According to r2SCAN meta-GGA, HgAgAsS3 [Cc] (remark: signs depend on the cell's orientation) has an ions' part of the Pockels coefficient (r13) of -13.1 pm/V, an ions' part of the Pockels coefficient (r11) of -5.52 pm/V, an ions' part of the Pockels coefficient (r51) of -5.53 pm/V, an ions' part of the Pockels coefficient (r21) of 2.81 pm/V, an ions' part of the Pockels coefficient (r53) of -4.37 pm/V and an ions' part of the Pockels coefficient (r62) of 2.03 pm/V. According to r2SCAN meta-GGA, Zn2Ba2O2TeSe [P3m1] (remark: signs depend on the cell's orientation) has an ions' part of the Pockels coefficient (r33) of -2.01 pm/V, an ions' part of the Pockels coefficient (r51) of -0.35 pm/V, an ions' part of the Pockels coefficient (r13) of -0.29 pm/V and an ions' part of the Pockels coefficient (r22) of 0.33 pm/V. According to r2SCAN meta-GGA, MoTiY2O8 [I-4] (remark: signs depend on the cell's orientation) has an ions' part of the Pockels coefficient (r41) of -2.75 pm/V, an ions' part of the Pockels coefficient (r63) of -1.59 pm/V, an ions' part of the Pockels coefficient (r13) of -1.20 pm/V and an ions' part of the Pockels coefficient (r51) of -0.61 pm/V. According to r2SCAN and r2SCAN+rVV10, Al5AgSe8 [P-42m] (remark: signs depend on the cell's orientation) has an ions' part of the Pockels coefficient (r63) of 0.39 pm/V and an ions' part of the Pockels coefficient (r41) of 0.24 pm/V. According to r2SCAN and r2SCAN+rVV10, Ca2ZnSb2 [Cmc21] (remark: signs depend on the cell's orientation) has an ions' part of the Pockels coefficient (r33) of 0.65 pm/V, an ions' part of the Pockels coefficient (r13) of 0.96 pm/V, an ions' part of the Pockels coefficient (r51) of -0.12 pm/V, an ions' part of the Pockels coefficient (r23) of 0.44 pm/V and an ions' part of the Pockels coefficient (r42) of -0.48 pm/V. At the r2SCAN and r2SCAN+rVV10 level, Rb2Te2 [P-62m] (remark: signs depend on the cell's orientation) shows an ions' part of the Pockels coefficient (r11) of -0.17 pm/V. At the r2SCAN meta-GGA level, alpha-LiNH2 (remark: signs depend on the cell's orientation) shows an ions' part of the Pockels coefficient (r63) of 0.59 pm/V, an ions' part of the Pockels coefficient (r41) of 0.16 pm/V, an ions' part of the Pockels coefficient (r51) of -0.17 pm/V and an ions' part of the Pockels coefficient (r13) of 0.32 pm/V. According to r2SCAN and r2SCAN+rVV10, Sn3SrCs4Se9 [R3] (remark: signs depend on the cell's orientation) has an ions' part of the Pockels coefficient (r33) of 2.62 pm/V, an ions' part of the Pockels coefficient (r22) of -1.31 pm/V, an ions' part of the Pockels coefficient (r51) of -1.24 pm/V, an ions' part of the Pockels coefficient (r13) of -0.37 pm/V, an ions' part of the Pockels coefficient (r11) of -0.37 pm/V and an ions' part of the Pockels coefficient (r41) of -0.57 pm/V.